Simulation summary

SrInSn (space group P63/mmc, no. 194), (10-14)-oriented surface, In termination above Sn, Sn, In and 4 Sr
functional: r2SCAN
mean in-plane tensile surface stress: 0.9 N/m

WPtCd (space group P4/nmm), -3% biaxial strain in the (001) plane
functional: HSE06
remark: without LO-TO splitting
highest optical phonon frequency at Γ: 230 cm⁻¹

Ca5Au2Cd (space group I4/mcm, no. 140)
functional: r2SCAN
electric field gradient (EFG) Vzz at cadmium nuclei: -0.90 ×10²¹ V/m²
asymmetry parameter of the electric field gradient at Cd: 0.00

amorphous Ge0.21Si0.13Sb0.24Te0.42
functional: a learned potential
ρ: 5.231 g/cm3
number density: 30.969 atoms/nm³
mean number of nearest neighbours per atom: 3.103

molybdenum mononitride (space group P31c, no. 159), Hf-for-Mo substitution (site 1 of 2), 1 out of 24
functional: PBEsol
mean density of states in a window of roughly ±0.4 eV centred on EF: 0.416 states/eV per atom

Ca3RhZn (space group Pmmn, no. 59)
functional: r2SCAN
elastic stiffness constant C11: 63.8 GPa
elastic stiffness constant C12: 33.5 GPa
elastic stiffness constant C13: 28.9 GPa
elastic stiffness constant C22: 43.4 GPa
elastic stiffness constant C23: 9.7 GPa
elastic stiffness constant C33: 60.5 GPa

In6Te7 (space group P21/m, no. 11)
functional: r2SCAN+rVV10
heat of formation: -0.38 eV atom⁻¹

monoclinic silicon arsenide, Sn-for-As substitution, Wyckoff position 4i (0.04, 0, 0.32), at the chemical potential limit that most favours the defect
functional: r2SCAN+rVV10 with HSE06 band edges
formation energy with the Fermi level at midgap: 0.89 eV

ScCuSi (space group Pnma, no. 62)
functional: r2SCAN + SOC
remark: The undoped crystal's own electrons and holes change the coefficient by 10 μV/K or more up to 10²¹ per cm³ at 300 K, up to 10²¹ at 600 K and up to 10²¹ at 900 K, and the second set's often at heavier doping and lower temperature too. Those values hang on the overlap, and on giving electrons and holes the same relaxation time. r2SCAN can close a real gap. HSE06 gives these bands no gap
intrinsic Seebeck coefficient at 300 K: 9 μV/K
intrinsic Seebeck coefficient at 600 K: 7 μV/K
intrinsic Seebeck coefficient at 900 K: 5 μV/K

cerium(III) phosphate (space group P21/c, no. 14)
functional: r2SCAN+U shifted to the HSE06 gap
n(0): 1.74
ε_inf: 3.01
optical constant n at 589 nm: 1.75
long-wavelength birefringence: 0.035
589 nm birefringence: 0.036
V-number: 78
experiment: refractive index 1.795 (monazite, at 589 nm)

La2Co2AlC (space group Immm, no. 71)
functional: r2SCAN
average volume per atom: 19.2 Å^3/atom

hexagonal Zr5Si3 (0001)/rhombohedral Al2O3 (0001) junction
functional: r2SCAN+rVV10
closest atomic contact across the interface: 2.27 angstrom
dipole potential step across the interface: -0.04 eV